Computed values

When F on O's site in CaZrV2O8 (I-4m2) (site 8i at 0.32 0 0.06) is calculated with r2SCAN with HSE06 band edges (remark: further charges may be stable), the zero phonon line (hole capture at charge 0) is 3.02 eV, the relaxation energy (hole capture at charge 0) is 0.99 eV, the mean phonon energy (hole capture at charge 0) is 74 meV, the lower bound on the Huang Rhys factor (hole capture at charge 0) is 13.2, the classical barrier to nonradiative capture (hole capture at charge 0) is 1.05 eV and the emission peak if radiative (hole capture at charge 0) is 2.04 eV. When Al on Sn's site in Li2CdSnS4 (Pmn21) is calculated with r2SCAN with HSE06 band edges, the zero phonon line (electron capture at charge 0) is 2.08 eV, the relaxation energy (electron capture at charge 0) is 1.00 eV, the mean phonon energy (electron capture at charge 0) is 31 meV, the lower bound on the Huang Rhys factor (electron capture at charge 0) is 31.6, the classical barrier to nonradiative capture (electron capture at charge 0) is 0.29 eV and the emission peak if radiative (electron capture at charge 0) is 1.08 eV. When the selenium self-interstitial (Se_i) in Ga2TeSe2 (I41md) is calculated with r2SCAN+rVV10 with HSE06 band edges (remark: further charges may be stable), the zero phonon line (hole capture at charge -2) is 2.03 eV, the relaxation energy (hole capture at charge -2) is 0.36 eV, the mean phonon energy (hole capture at charge -2) is 17 meV, the lower bound on the Huang Rhys factor (hole capture at charge -2) is 21.5, the classical barrier to nonradiative capture (hole capture at charge -2) is 1.96 eV and the emission peak if radiative (hole capture at charge -2) is 1.67 eV. We ran r2SCAN+rVV10 with HSE06 band edges on a phosphorus substitutional on selenium (P_Se) in AlSiSe3 (P-31m) and found that its zero phonon line (electron capture at charge 0) is 1.54 eV, its relaxation energy (electron capture at charge 0) is 0.53 eV, its mean phonon energy (electron capture at charge 0) is 32 meV, its lower bound on the Huang Rhys factor (electron capture at charge 0) is 16.6, its classical barrier to nonradiative capture (electron capture at charge 0) is 0.47 eV and its emission peak if radiative (electron capture at charge 0) is 1.01 eV. We ran r2SCAN with HSE06 band edges on O vacancy in CaAl4O7 (C2/c) (site 4e at 0 0.47 0.25) (remark: further charges may be stable) and found that its zero phonon line (hole capture at charge 0) is 2.94 eV, its relaxation energy (hole capture at charge 0) is 1.57 eV, its mean phonon energy (hole capture at charge 0) is 64 meV, its lower bound on the Huang Rhys factor (hole capture at charge 0) is 24.5, its classical barrier to nonradiative capture (hole capture at charge 0) is 0.30 eV and its emission peak if radiative (hole capture at charge 0) is 1.37 eV. We ran r2SCAN with HSE06 band edges on the nickel self-interstitial (Ni_i) in Ni2Sc2O7 (Fd-3m) (remark: further charges may be stable) and found that its zero phonon line (electron capture at charge +3) is 1.34 eV, its relaxation energy (electron capture at charge +3) is 0.30 eV, its mean phonon energy (electron capture at charge +3) is 57 meV, its emission peak if radiative (electron capture at charge +3) is 1.04 eV and its emission width at 300 K (electron capture at charge +3) is 0.34 eV. We ran r2SCAN with HSE06 band edges on a missing sulfur atom (V_S) in AgCd2GaS4 (Pmn21) (at (0.23, 0.67, 0.61) on the 4b Wyckoff position) (remark: further charges may be stable) and found that its zero phonon line (hole capture at charge +1) is 1.42 eV, its relaxation energy (hole capture at charge +1) is 1.06 eV, its mean phonon energy (hole capture at charge +1) is 18 meV, its lower bound on the Huang Rhys factor (hole capture at charge +1) is 59.4 and its classical barrier to nonradiative capture (hole capture at charge +1) is 0.03 eV. We ran r2SCAN with HSE06 band edges on Fe on Nd's site in NdOCl (P4/nmm) and found that its zero phonon line (hole capture at charge -1) is 3.12 eV, its relaxation energy (hole capture at charge -1) is 1.24 eV, its mean phonon energy (hole capture at charge -1) is 56 meV, its lower bound on the Huang Rhys factor (hole capture at charge -1) is 22.1 and its emission peak if radiative (hole capture at charge -1) is 1.88 eV. We ran r2SCAN with HSE06 band edges on the cesium self-interstitial (Cs_i) in Cs3LiTi7O16 (P1) (remark: further charges may be stable) and found that its zero phonon line (hole capture at charge 0) is 3.82 eV, its relaxation energy (hole capture at charge 0) is 0.95 eV, its mean phonon energy (hole capture at charge 0) is 74 meV, its lower bound on the Huang Rhys factor (hole capture at charge 0) is 12.8, its classical barrier to nonradiative capture (hole capture at charge 0) is 2.16 eV and its emission peak if radiative (hole capture at charge 0) is 2.87 eV. We ran r2SCAN+rVV10 with HSE06 band edges on a lithium substitutional on mercury (Li_Hg) in Mg3HgTe4 (P-43m) (remark: further charges may be stable) and found that its zero phonon line (electron capture at charge 0) is 1.64 eV, its relaxation energy (electron capture at charge 0) is 0.51 eV, its mean phonon energy (electron capture at charge 0) is 22 meV, its lower bound on the Huang Rhys factor (electron capture at charge 0) is 22.9, its classical barrier to nonradiative capture (electron capture at charge 0) is 0.63 eV and its emission peak if radiative (electron capture at charge 0) is 1.13 eV. When a lithium substitutional on magnesium (Li_Mg) in Mg3ZnS4 (P-43m) is calculated with r2SCAN with HSE06 band edges, the zero phonon line (electron capture at charge 0) is 2.97 eV, the relaxation energy (electron capture at charge 0) is 0.80 eV, the mean phonon energy (electron capture at charge 0) is 30 meV, the lower bound on the Huang Rhys factor (electron capture at charge 0) is 26.8, the classical barrier to nonradiative capture (electron capture at charge 0) is 1.45 eV and the emission peak if radiative (electron capture at charge 0) is 2.16 eV. We ran HSE06 on an interstitial nitrogen atom (N_i) in hexagonal La2O3 (P-3m1) (remark: further charges may be stable) and found that its zero phonon line (electron capture at charge 0) is 2.77 eV, its relaxation energy (electron capture at charge 0) is 1.21 eV, its mean phonon energy (electron capture at charge 0) is 85 meV, its classical barrier to nonradiative capture (electron capture at charge 0) is 0.50 eV, its emission peak if radiative (electron capture at charge 0) is 1.56 eV and its emission width at 300 K (electron capture at charge 0) is 0.78 eV. When a niobium substitutional on tungsten (Nb_W) in scheelite CaWO4 is calculated with r2SCAN with HSE06 band edges (remark: further charges may be stable), the zero phonon line (electron capture at charge 0) is 4.20 eV, the relaxation energy (electron capture at charge 0) is 1.26 eV, the mean phonon energy (electron capture at charge 0) is 55 meV, the lower bound on the Huang Rhys factor (electron capture at charge 0) is 23.0, the classical barrier to nonradiative capture (electron capture at charge 0) is 1.73 eV and the emission peak if radiative (electron capture at charge 0) is 2.94 eV. When a missing tin atom (V_Sn) in Be2SnGeP4 (I-4) is calculated with r2SCAN with HSE06 band edges, the zero phonon line (electron capture at charge +1) is 1.14 eV, the relaxation energy (electron capture at charge +1) is 0.41 eV, the emission peak if radiative (electron capture at charge +1) is 0.73 eV and the emission width at 300 K (electron capture at charge +1) is 0.36 eV. When Se vacancy in rock-salt CaSe (Fm-3m) is calculated with r2SCAN+rVV10 with HSE06 band edges (remark: further charges may be stable), the zero phonon line (electron capture at charge +2) is 1.77 eV, the relaxation energy (electron capture at charge +2) is 0.44 eV, the mean phonon energy (electron capture at charge +2) is 25 meV, the lower bound on the Huang Rhys factor (electron capture at charge +2) is 17.2, the classical barrier to nonradiative capture (electron capture at charge +2) is 1.02 eV and the emission peak if radiative (electron capture at charge +2) is 1.33 eV. When a scandium substitutional on beryllium (Sc_Be) in BeCN2 (I-4m2) is calculated with r2SCAN with HSE06 band edges, the zero phonon line (hole capture at charge 0) is 3.04 eV, the relaxation energy (hole capture at charge 0) is 1.00 eV, the mean phonon energy (hole capture at charge 0) is 95 meV, the lower bound on the Huang Rhys factor (hole capture at charge 0) is 10.5, the classical barrier to nonradiative capture (hole capture at charge 0) is 1.04 eV and the emission peak if radiative (hole capture at charge 0) is 2.04 eV. When an interstitial nitrogen atom (N_i) in β-Ga2O3 (C2/m) is calculated with r2SCAN with HSE06 band edges (remark: further charges may be stable), the zero phonon line (hole capture at charge 0) is 2.13 eV, the mean phonon energy (hole capture at charge 0) is 72 meV, the lower bound on the Huang Rhys factor (hole capture at charge 0) is 15.9, the classical barrier to nonradiative capture (hole capture at charge 0) is 0.22 eV, the emission peak if radiative (hole capture at charge 0) is 0.99 eV and the emission width at 300 K (hole capture at charge 0) is 0.72 eV. We ran r2SCAN+rVV10 with HSE06 band edges on a carbon substitutional on arsenic (C_As) in Rb2Mg5As4 (Cmcm) (on the 8g position, fractional coordinates 0.16, 0.75, 0.25) (remark: further charges may be stable) and found that its zero phonon line (electron capture at charge 0) is 1.41 eV, its relaxation energy (electron capture at charge 0) is 0.36 eV, its mean phonon energy (electron capture at charge 0) is 34 meV, its lower bound on the Huang Rhys factor (electron capture at charge 0) is 10.6, its classical barrier to nonradiative capture (electron capture at charge 0) is 0.75 eV and its emission peak if radiative (electron capture at charge 0) is 1.05 eV. When O on P's site in In3GaP4 (P-43m) is calculated with r2SCAN with HSE06 band edges, the zero phonon line (hole capture at charge 0) is 1.20 eV, the relaxation energy (hole capture at charge 0) is 0.24 eV, the mean phonon energy (hole capture at charge 0) is 28 meV, the lower bound on the Huang Rhys factor (hole capture at charge 0) is 8.4, the classical barrier to nonradiative capture (hole capture at charge 0) is 0.97 eV and the emission peak if radiative (hole capture at charge 0) is 0.96 eV. We ran r2SCAN with HSE06 band edges on a sulfur substitutional on nitrogen (S_N) in Zn4P6ON12 (I-43m) (remark: further charges may be stable) and found that its zero phonon line (hole capture at charge -1) is 3.78 eV, its relaxation energy (hole capture at charge -1) is 1.13 eV, its mean phonon energy (hole capture at charge -1) is 41 meV, its lower bound on the Huang Rhys factor (hole capture at charge -1) is 27.6, its classical barrier to nonradiative capture (hole capture at charge -1) is 1.55 eV and its emission peak if radiative (hole capture at charge -1) is 2.65 eV. When the aluminum self-interstitial (Al_i) in dehydroxylated pyrophyllite (Al2Si4O11) (P-1) is calculated with r2SCAN+rVV10 with HSE06 band edges, the zero phonon line (electron capture at charge +2) is 4.19 eV, the relaxation energy (electron capture at charge +2) is 2.02 eV, the emission peak if radiative (electron capture at charge +2) is 2.17 eV and the emission width at 300 K (electron capture at charge +2) is 0.84 eV. We ran r2SCAN with HSE06 band edges on a lithium substitutional on magnesium (Li_Mg) in BaSrMgSi2O7 (P21) (remark: further charges may be stable) and found that its zero phonon line (electron capture at charge 0) is 4.40 eV, its relaxation energy (electron capture at charge 0) is 1.60 eV, its mean phonon energy (electron capture at charge 0) is 66 meV, its lower bound on the Huang Rhys factor (electron capture at charge 0) is 24.3, its classical barrier to nonradiative capture (electron capture at charge 0) is 1.23 eV and its emission peak if radiative (electron capture at charge 0) is 2.80 eV. When a tungsten substitutional on niobium (W_Nb) in monoclinic wolframite ScNbO4 is calculated with HSE06, the zero phonon line (hole capture at charge 0) is 4.00 eV, the relaxation energy (hole capture at charge 0) is 0.97 eV, the mean phonon energy (hole capture at charge 0) is 92 meV, the lower bound on the Huang Rhys factor (hole capture at charge 0) is 10.5, the classical barrier to nonradiative capture (hole capture at charge 0) is 2.38 eV and the emission peak if radiative (hole capture at charge 0) is 3.04 eV. When a missing zinc atom (V_Zn) in ZnO (P63mc) (Wyckoff site 2b, x = 1/3, y = 2/3, z = 0.83) is calculated with r2SCAN with HSE06 band edges (remark: further charges may be stable), the zero phonon line (hole capture at charge -2) is 1.70 eV, the relaxation energy (hole capture at charge -2) is 0.28 eV, the mean phonon energy (hole capture at charge -2) is 48 meV, the lower bound on the Huang Rhys factor (hole capture at charge -2) is 5.8, the classical barrier to nonradiative capture (hole capture at charge -2) is 1.81 eV and the emission peak if radiative (hole capture at charge -2) is 1.42 eV.